At the PET-OMat-S (machine-learned potential) level, TaCo2Al in Fm-3m shows a unit-cell volume of 210.2 Å³ and a number of atoms in the cell of 16.
According to PET-OMat-S (machine-learned potential), InS (indium sulfide) in No. 225 has a unit-cell volume (8 atoms) of 184.3 Å³.